DFT results

According to HSE06, the Al_Hf–Ti_Hf complex in baddeleyite-type HfO2 (remark: the host may rearrange around Al_Hf–Ti_Hf(+1)) has a net spin magnetic moment ms at defect charge +1 of 2 Bohr magnetons.
At the HSE06 level, the Si_Al–Ti_Al complex in wurtzite AlN shows a net spin magnetic moment ms at defect charge +2 of 0 Bohr magnetons, a net spin magnetic moment ms at defect charge +1 of 1 Bohr magnetons, a net spin magnetic moment ms at defect charge 0 of 2 Bohr magnetons and a net spin magnetic moment ms at defect charge -1 of 3 Bohr magnetons.
According to HSE06, the Mg_In–Zn_In complex in cubic In2O3 has a net spin magnetic moment ms at defect charge 0 of 0 Bohr magnetons and a net spin magnetic moment ms at defect charge -2 of 0 Bohr magnetons.
According to HSE06, Zn on Al's site next to a vacancy of O in α-Al2O3 [R-3c] has a net spin magnetic moment ms at defect charge +2 of 1 Bohr magnetons, a net spin magnetic moment ms at defect charge +1 of 0 Bohr magnetons, a net spin magnetic moment ms at defect charge 0 of 1 Bohr magnetons and a net spin magnetic moment ms at defect charge -1 of 0 Bohr magnetons.
At the HSE06 level, the W_Hf–Y_Hf complex in ZrHfO4 [Pc] (an ordered alloy) shows a net spin magnetic moment ms at defect charge +1 of 0 Bohr magnetons, a net spin magnetic moment ms at defect charge 0 of 1 Bohr magnetons, a net spin magnetic moment ms at defect charge -1 of 2 Bohr magnetons and a net spin magnetic moment ms at defect charge -2 of 3 Bohr magnetons.
According to HSE06, the P_Si–Va_Si complex in zinc-blende SiGe (an ordered alloy) (remark: P_Si–v_Si(-2) can rearrange into a lower defect; P_Si–v_Si can rearrange into a lower defect) has a net spin magnetic moment ms at defect charge -2 of 1 Bohr magnetons.
At the HSE06 level, the Ga_Si–In_Si complex in diamond cubic Si [Fd-3m] shows a net spin magnetic moment ms at defect charge 0 of 0 Bohr magnetons, a net spin magnetic moment ms at defect charge -1 of 1 Bohr magnetons and a net spin magnetic moment ms at defect charge -2 of 0 Bohr magnetons.